{"formula": "S3 Zr2", "sg": "C2/m", "xc": "BLYP", "mean density of states in a window of roughly ±0.2 eV centred on E_F [states/eV per atom]": 0.497}
{"formula": "imiterite (Ag2HgS2)", "xc": "r2SCAN", "hull distance [meV/atom]": 12, "cohesive energy per atom [eV atom⁻¹]": 2.59, "crystal density [g/cm^3]": 7.69, "energy of formation including the spin-orbit interaction [eV atom⁻¹]": -0.168, "measured": "density 7.85 g/cm³ (imiterite)"}
{"formula": "C11H14N2O5", "sg": "P21", "xc": "r²SCAN+rVV10", "NN H–O separation [Å]": 0.98, "NN H–N separation [Å]": 1.03, "NN C–H separation [Å]": 1.08, "NN C–O separation [Å]": 1.23, "nearest-neighbour spacing d(C–C) [Å]": 1.35, "NN C–N separation [Å]": 1.36}
{"formula": "Br6 Li1 Rb2 Rh1", "sg": "P-3m1", "xc": "r2SCAN", "calculated band gap E_g [eV]": 1.74}
{"formula": "ordered HgS0.5Se0.5", "sg": "I41/amd", "xc": "MACE-MPA-0 (machine-learned potential)", "second-order elastic constant C44 [GPa]": 20.24, "ν (Hill average)": 0.356, "longitudinal acoustic velocity (polycrystalline average) [km s⁻¹]": 3.065, "S-wave velocity of the polycrystalline material [km s⁻¹]": 1.448, "Debye temperature (elastic) [K]": 169.9}
{"formula": "B3 K1 O9 Sr4", "sg": "Ama2", "xc": "r2SCAN", "vib. free energy (50 K) [meV/atom]": 81, "vib. free energy (100 K) [meV/atom]": 79, "vib. free energy (200 K) [meV/atom]": 68, "vib. free energy (298 K) [meV/atom]": 50, "vib. free energy (600 K) [meV/atom]": -39, "vib. free energy (1000 K) [meV/atom]": -209}
{"formula": "LaOS", "sg": "Cmce", "case": "neutral S vacancy, S-rich", "xc": "r2SCAN", "E_form [eV]": 0.75}
{"formula": "RbAuUSeS2", "sg": "Cmcm", "xc": "r²SCAN+rVV10", "hull distance [meV/atom]": 12, "cohesive energy per atom [eV atom⁻¹]": 4.56, "crystal density [g/cm^3]": 6.84}
{"formula": "Cu", "sg": "P6/mmm", "xc": "r2SCAN", "nearest-neighbour spacing d(Cu–Cu) [Å]": 2.35}
{"formula": "Sn5 Sr1", "sg": "P6/mmm", "xc": "LDA", "lowest Γ-point phonon frequency excluding acoustic modes (imaginary reported as negative) [cm^-1]": 39.26}
{"formula": "substitutional Al on the Si site at the type-A CoSi2/Si(111) interface", "case": "1.95×10¹⁴ per cm²", "xc": "HSE06", "remark": "the contact is strongly strained; an idealized interface; the same calculation in r2SCAN failed its lab check", "E(Si site, interior of Si) − E(main interface site) [eV]": 1.61, "energy for Si-site substitution in the third atomic layer of Si with respect to the main interfacial site [eV]": 1.16, "energy difference ΔE for Si-site substitution in the first CoSi2 atomic layer, measured from the main interface site [eV]": 0.00, "energy at the Si site in bulk CoSi2 relative to the main interface site [eV]": 0.56}
{"formula": "MgMoO4·H2O", "sg": "P-1", "case": "H self-interstitial (H(i))", "xc": "r²SCAN with HSE06 band edges", "ZPL for capture of a valence-band hole (initial charge state 0) [eV]": 4.24, "lattice relaxation energy for hole capture by the 0 charge state [eV]": 1.35, "avg. phonon energy (h⁺ capture at q = 0) [meV]": 93, "lower-bound estimate of the Huang–Rhys parameter S for hole trapping in charge state 0": 14.6, "classical hole capture barrier from the configuration coordinate diagram (initial charge 0) [eV]": 1.53, "vertical emission energy for radiative hole capture by the 0 state [eV]": 2.88}
{"formula": "La2MgTiO6 (lanthanum magnesium titanate)", "sg": "P21/c", "xc": "r2SCAN", "hole effective mass along the b axis [m_e]": 1.2, "effective mass of holes at 3° to the ab-plane normal [m_e]": 2.9, "m_h at 3° to [100] [m_e]": 8.0}
{"formula": "I-42d magnesium germanium phosphide (100)/R-3m calcium cyanamide (01-12) heterointerface", "xc": "r²SCAN+rVV10 with HSE06 band edges", "valence band offset ΔE_v (positive if lower in CaCN2) [eV]": 1.64, "conduction band offset ΔE_c (positive if lower in CaCN2) [eV]": -1.13}
{"formula": "I4/m Ti4O5 (101)/Fm-3m calcium fluoride (111) stack", "xc": "r²SCAN+rVV10", "remark": "this method failed a lab check: work of separation", "interfacial work of separation [J/m²]": 1.29}
{"formula": "Fm-3m aluminum (111)/Pbcm lead(II) oxide (100) stack", "xc": "r²SCAN+rVV10", "shortest nearest-neighbour distance across the interface [Å]": 3.31, "dipole-induced potential shift at the interface [eV]": 0.562}
{"formula": "Au6 Ba2 Ge1 Ni1", "sg": "R-3m", "xc": "r2SCAN", "resistivity–mean free path product along the worst axis [×10⁻¹⁶ Ω m²]": 23.2}
{"formula": "Ba5 Mg4 Si4", "sg": "I4/m", "xc": "r2SCAN", "V/N [Å³/atom]": 30.2}
{"formula": "Ba2Pt4InGa3", "sg": "P-4m2", "xc": "r2SCAN", "average Ba Bader charge [e]": 1.31, "average Pt Bader charge [e]": -1.15, "average In Bader charge [e]": 0.56, "average Ga Bader charge [e]": 0.47}
{"formula": "antifluorite dicalcium silicide", "xc": "r2SCAN", "root-mean-square displacement of Ca along one axis at 298 K [Å]": 0.108, "root-mean-square displacement of Si along one axis at 298 K [Å]": 0.095}
{"formula": "CaMnSiS4", "sg": "Cmcm", "xc": "HSE06", "calculated band gap E_g [eV]": 2.86}
{"formula": "Fe1 Ni3", "sg": "Imm2", "xc": "r2SCAN", "L* value": 84, "a* coordinate in CIELAB color space": 0.00, "color parameter b*": 3, "C*_ab": 3}
{"formula": "Co3 Ni4 Pd1", "sg": "C2/m", "xc": "r2SCAN", "bulk modulus K [GPa]": 206}
{"formula": "Al2 B1 Fe2 La1", "sg": "P4/mmm", "xc": "r2SCAN", "V/N [Å³/atom]": 15.9}